compound; symmetry; theory; theoretical Kane parameter E_p for the transition across the lowest direct bandgap [eV]
CuZn3InS5 (copper zinc indium sulfide); P1; r²SCAN+rVV10; 1.36